- Cs2PtF6 [P-3m1], at 300 K: r2SCAN frequency below which heat is carried (50%) 38 cm-1, frequency below which heat is carried (90%) 73 cm-1
- orthorhombic CsTbCdSe<sub>3</sub> [No. 63], at a temperature of 300 K: r²SCAN+rVV10 frequency below which heat is carried (50%) 37 cm-1, frequency below which heat is carried (90%) 118 cm-1
- cubic MoAl<sub>12</sub> [No. 204], at a temperature of 600 K: r2SCAN frequency below which heat is carried (50%) 92 cm-1, frequency below which heat is carried (90%) 253 cm-1
- monoclinic MgAl<sub>2</sub>TeO<sub>6</sub> [No. 15], at a temperature of 300 K: r2SCAN frequency below which heat is carried (50%) 67 cm-1, frequency below which heat is carried (90%) 212 cm-1
- Nb3O7F [Cm], at 300 K: r2SCAN frequency below which heat is carried (50%) 90 cm-1, frequency below which heat is carried (90%) 327 cm-1
- tetragonal caesium uranate [No. 139], at a temperature of 300 K: r2SCAN frequency below which heat is carried (50%) 55 cm-1, frequency below which heat is carried (90%) 329 cm-1
- tetragonal BaMnSbF [No. 129], at a temperature of 300 K: r²SCAN+rVV10 frequency below which heat is carried (50%) 49 cm-1, frequency below which heat is carried (90%) 91 cm-1
- rhombohedral ditin trioxide [No. 148], at a temperature of 300 K: r²SCAN+rVV10 frequency below which heat is carried (50%) 39 cm-1, frequency below which heat is carried (90%) 95 cm-1
- Y2Cu2O5 [C2/m], at 300 K: r2SCAN frequency below which heat is carried (50%) 71 cm-1, frequency below which heat is carried (90%) 320 cm-1
- tetragonal ordered SrTe<sub>0.2</sub>Se<sub>0.8</sub> [No. 87], at a temperature of 300 K: r²SCAN+rVV10 frequency below which heat is carried (50%) 59 cm-1, frequency below which heat is carried (90%) 105 cm-1
- NdCrOSe2 [C2/m], at 600 K: r2SCAN frequency below which heat is carried (50%) 67 cm-1, frequency below which heat is carried (90%) 151 cm-1
- monoclinic KCrV<sub>2</sub>O<sub>7</sub> [No. 13], at a temperature of 600 K: r²SCAN+U frequency below which heat is carried (50%) 71 cm-1, frequency below which heat is carried (90%) 384 cm-1